First-principles data

Task: estimate the HSE06 + spin-orbit coupling result for hole transport in Mg2N4NbSc (P2/m, monoclinic).
Answer: highest power factor normalised by the relaxation time at 300 K 16 ×10¹⁰ W/(m K² s), highest power factor normalised by the relaxation time at 600 K 45 ×10¹⁰ W/(m K² s) and highest power factor normalised by the relaxation time at 900 K 75 ×10¹⁰ W/(m K² s)